Computed values

## tetragonal La<sub>2</sub>CoIn<sub>8</sub> in P4/mmm, tetragonal
GAM results
density of states within about 0.4 eV of the Fermi energy: 0.596 states/eV per atom

## Si<sub>27.3</sub>Al<sub>4.8</sub>La<sub>2.4</sub>O<sub>65.5</sub> glass
a learned potential results
mass density: 2.534 g/cm3
total atom concentration: 66.952 atoms/nm³
average cation coordination: 4.193

## tetragonal ordered Cs<sub>0.25</sub>K<sub>0.25</sub>Rb<sub>0.5</sub>MgSb in I4mm, tetragonal
DFT-r2SCAN results
atomic volume: 34.4 Å3/atom

## Ca10(PO4)6Se in P-3, at 300 K
DFT-r2SCAN results
median group velocity of heat-carrying phonons: 2.6 km s⁻¹

## monoclinic Sc<sub>6</sub>Se<sub>5</sub>S in C2/m, monoclinic, (0 1 0) surface plane, 17.1-Å-thick slab
DFT (LDA) results
density of states within about 0.2 eV of the Fermi energy: 0.338 states/eV per atom

## monoclinic CaV<sub>2</sub>(PO<sub>4</sub>)<sub>2</sub>F<sub>2</sub> in C2, monoclinic
r2SCAN+U results
ρ: 3.37 g/cm3
decomposition energy ΔE<sub>d</sub> (compound minus competing phases): 25 meV/atom

## orthorhombic Mg<sub>11</sub>Mn<sub>2</sub>O<sub>13</sub> in Immm, orthorhombic
r2SCAN+U results
principal EFG component V<sub>zz</sub> at the Mn site: -2.28 ×10²¹ V/m²
EFG asymmetry (Mn): 0.86
unsigned quadrupole coupling constant (QCC) of Mn: 18.2 MHz
highest pure quadrupole resonance frequency of manganese: 4.93 MHz

## orthorhombic W<sub>2</sub>BeB in Amm2, orthorhombic
DFT-r2SCAN results
mean Bader effective charge Q<sub>B</sub> of W: 0.17 e
mean Bader effective charge Q<sub>B</sub> of Be: 1.42 e
mean Bader effective charge Q<sub>B</sub> of B: -1.76 e

## Rb₃UF₈ in I4/mmm, tetragonal
r2SCAN+U results
net magnetization: 0.050 T

## orthorhombic SrP<sub>8</sub>N<sub>14</sub> in Cmcm, orthorhombic
r2SCAN shifted to the HSE06 gap results
n (E ∥ a, λ = 589 nm): 1.99
real part of the refractive index for E ∥ b at 589 nm: 1.96
refractive index at 589 nm for light polarized along c: 1.99

## tetragonal K<sub>3</sub>Cu<sub>2</sub>F<sub>7</sub> in I4/mmm, tetragonal, (1 0 1) surface plane, top layer half a plane of K, then F, K and F
DFT-r2SCAN results
γ<sub>surf</sub>: 0.45 J/m^2

## CrSe2 in P63/mmc
r2SCAN+rVV10 results
remark: may be too low, without LO-TO splitting
maximum phonon frequency: 337 cm-1

## orthorhombic Ba<sub>3</sub>Nb<sub>2</sub>Mo<sub>2</sub>O<sub>12</sub> in Fdd2, orthorhombic
DFT-r2SCAN results
decomposition energy ΔE<sub>d</sub> (compound minus competing phases): 40 meV/atom
D(E<sub>F</sub>): 0.11 per eV per atom

## trigonal Zr<sub>3</sub>Te<sub>2</sub>S<sub>4</sub> in P3m1, trigonal
r2SCAN+rVV10 results
density of states at the Fermi energy including spin-orbit interaction: 0.15 per eV per atom

## tetragonal Nd<sub>2</sub>Mo<sub>2</sub>O<sub>7</sub> in I4<sub>1</sub>/a, tetragonal
r2SCAN+U results
modulus of elasticity in shear: 86.1 GPa
Young's modulus: 225 GPa
Poisson ratio (ν): 0.30
ρ: 6.76 g/cm3
hydrostatic bulk modulus: 191 GPa
A^U: 0.00

## orthorhombic LaScS<sub>3</sub> in Pnma, orthorhombic
DFT-r2SCAN results
principal EFG component V<sub>zz</sub> at the La site: -4.34 ×10²¹ V/m²
EFG asymmetry (La): 0.51
unsigned quadrupole coupling constant (QCC) of La: 21.6 MHz
highest pure quadrupole resonance frequency of lanthanum: 4.51 MHz
principal EFG component V<sub>zz</sub> at the Sc site: -2.15 ×10²¹ V/m²
EFG asymmetry (Sc): 0.87